DFT results

1. Ba3NbO6 (space group P1): r2SCAN elastic modulus c24 3.5 GPa, elastic modulus c25 3.0 GPa, elastic modulus c26 -14.5 GPa, elastic modulus c34 5.6 GPa, elastic modulus c35 23.2 GPa, elastic modulus c36 -2.4 GPa
2. K2LiInAs2 (space group Cmce): r2SCAN+rVV10 square root of the a-axis mean-square displacement of K at 298 K 0.141 Å, RMS atomic displacement (K, b axis, 298 K) 0.137 Å, square root of the c-axis mean-square displacement (MSD) of K at 298 K 0.136 Å, square root of the a-axis mean-square displacement of Li at 298 K 0.138 Å, RMS atomic displacement (Li, b axis, 298 K) 0.149 Å, square root of the c-axis mean-square displacement (MSD) of Li at 298 K 0.137 Å
3. Ba3CuRu2O9 (space group C2/m): r2SCAN shortest Ru–O bond length 1.88 Å, shortest Cu–O bond length 1.99 Å, shortest Ba–O bond length 2.75 Å
4. MnO2 (space group I4/m): r2SCAN with spin–orbit coupling Mn orbital moment for magnetization along the a axis -0.015 μB
5. NiPdTe2 (space group P-1): r2SCAN density of states at the Fermi energy 0.47 per eV per atom
6. Co7(CO3)(P2O7)3 (space group P-1): r2SCAN+U calculated minimum vertical gap between the valence and conduction bands 3.34 eV
7. SiTiZn₂ (space group #123), -1% biaxial strain parallel to (001): HSE06 calculated energy band gap 0.00 eV
8. BaPd₂S₄ (space group #11), V_Ba defect, Δμ at the growth limit of lowest defect ΔH_f: r2SCAN with HSE06 band edges (remark: further charges may be stable) formation energy with the Fermi level at midgap 1.51 eV
9. WMoPt4 (space group P4/mmm), +1.6% uniaxial strain along [001]: r2SCAN avg. transverse strain ε_T -0.479 %
10. NiWSe4 (space group P2/c): PBEsol K_0 104 GPa
11. Co2CuGa3 (space group P4/mmm): r2SCAN (remark: metallic, and in good metals electrons carry most of the heat) B/G 2.41, longitudinal sound velocity 5.30 km s⁻¹, S-wave velocity V_S 2.74 km s⁻¹, mean sound velocity v_m 3.06 km s⁻¹, Debye temperature 397 K, minimum phonon thermal conductivity 1.1 W/(m K)
12. Na10SrSn12 (space group I-43m), at 300 K: r2SCAN lattice thermal conductivity 0.58 W/(m K), isotope-pure lattice thermal conductivity (LTC) 0.58 W/(m K), lattice thermal conductivity at a grain size of 100 nm 0.45 W/(m K), phonon thermal diffusivity D_ph 0.44 mm²/s, ρc_v 1.30 MJ/(m³ K), heat-capacity-weighted anharmonic linewidth (% of frequency) 4.9